{"compound": "Na3PO4", "space_group": "#31", "method": "DFT (r2SCAN)", "formation energy relative to the convex hull [meV atom⁻¹]": 13, "cohesive energy E_c [eV atom⁻¹]": 4.60, "D_calc [g/cm^3]": 2.51, "expt.": "Na3PO4 (P-421c): cohesive energy = 3550.7 kJ/mol, or 4.6 eV per atom (enthalpy of atomisation at 298.15 K)"}